When K2BeSnCl6 (R3, rhombohedral) is calculated with r2SCAN+rVV10 shifted to the HSE06 gap, the zero-frequency electronic refractive index is 1.67, the electronic contribution to the dielectric constant is 2.80, the optical constant n at 589 nm is 1.71, the optical birefringence (λ → ∞) is 0.047, the Δn at 589 nm is 0.052 and the Abbe number is 28.

When BaSr3Te4 (Pm-3m) is calculated with r2SCAN+rVV10 shifted to the HSE06 gap, the zero-frequency electronic refractive index is 2.33, the electronic contribution to the dielectric constant is 5.44, the optical constant n at 589 nm is 2.51, the threshold energy for direct absorption of 1 per micrometer is 2.89 eV, the calculated absorption onset relative to the band gap is 0.50 eV and the threshold energy for direct absorption of 10 per micrometer is 3.20 eV.

We ran r2SCAN+rVV10 shifted to the HSE06 gap on C13H20O3 (P-1, triclinic) and found that its zero-frequency electronic refractive index is 1.62, its electronic contribution to the dielectric constant is 2.64, its optical constant n at 589 nm is 1.64, its optical birefringence (λ → ∞) is 0.098, its Δn at 589 nm is 0.105 and its Abbe number is 60.

We ran r2SCAN+rVV10 shifted to the HSE06 gap on Sr(OH)Cl·4H2O (P-1, triclinic) and found that its zero-frequency electronic refractive index is 1.55, its electronic contribution to the dielectric constant is 2.42, its optical constant n at 589 nm is 1.57, its optical birefringence (λ → ∞) is 0.018, its Δn at 589 nm is 0.019 and its Abbe number is 63.

We ran r2SCAN+U shifted to the HSE06 gap on SrUTaO6 (P-31c) and found that its zero-frequency electronic refractive index is 1.96, its electronic contribution to the dielectric constant is 3.83, its optical constant n at 589 nm is 2.00, its optical birefringence (λ → ∞) is 0.183, its Δn at 589 nm is 0.201 and its Abbe number is 33.

When RbTlCu2I4 (I222, orthorhombic) is calculated with r2SCAN shifted to the HSE06 gap+SOC, the zero-frequency electronic refractive index is 2.12, the electronic contribution to the dielectric constant is 4.49, the optical constant n at 589 nm is 2.23, the optical birefringence (λ → ∞) is 0.071, the Δn at 589 nm is 0.062 and the Abbe number is 12.

When PdAl2Cl8 (P21/c) is calculated with r2SCAN+rVV10 shifted to the HSE06 gap, the zero-frequency electronic refractive index is 1.74, the electronic contribution to the dielectric constant is 3.04, the optical constant n at 589 nm is 1.78, the optical birefringence (λ → ∞) is 0.112, the Δn at 589 nm is 0.133 and the Abbe number is 23.

We ran r2SCAN+rVV10 shifted to the HSE06 gap on HfSnS3 (Pnma, orthorhombic) and found that its zero-frequency electronic refractive index is 2.87, its electronic contribution to the dielectric constant is 8.22, its optical constant n at 589 nm is 3.24, its optical birefringence (λ → ∞) is 0.079, its Δn at 589 nm is 0.108 and its threshold energy for direct absorption of 1 per micrometer is 2.16 eV.

We ran r2SCAN+rVV10 shifted to the HSE06 gap on BiTiAsO5 (P-1) and found that its zero-frequency electronic refractive index is 2.22, its electronic contribution to the dielectric constant is 4.93, its optical constant n at 589 nm is 2.30, its optical birefringence (λ → ∞) is 0.150, its Δn at 589 nm is 0.166 and its Abbe number is 20.

When NaBa3NbS6 (R-3c, rhombohedral) is calculated with r2SCAN+rVV10 shifted to the HSE06 gap, the zero-frequency electronic refractive index is 2.61, the electronic contribution to the dielectric constant is 6.80, the optical constant n at 589 nm is 3.39, the optical birefringence (λ → ∞) is 0.046, the Δn at 589 nm is 0.131 and the threshold energy for direct absorption of 1 per micrometer is 1.84 eV.

When Sr6YAl(BO3)6 (R-3, rhombohedral) is calculated with r2SCAN shifted to the HSE06 gap, the zero-frequency electronic refractive index is 1.71, the electronic contribution to the dielectric constant is 2.93, the optical constant n at 589 nm is 1.73, the optical birefringence (λ → ∞) is 0.009, the Δn at 589 nm is 0.009 and the Abbe number is 66.

When Cs4Dy3HoSe8 (R-3m, rhombohedral) is calculated with r2SCAN+rVV10 shifted to the HSE06 gap, the zero-frequency electronic refractive index is 2.29, the electronic contribution to the dielectric constant is 5.25, the optical constant n at 589 nm is 2.44, the optical birefringence (λ → ∞) is 0.069, the Δn at 589 nm is 0.098 and the threshold energy for direct absorption of 1 per micrometer is 3.28 eV.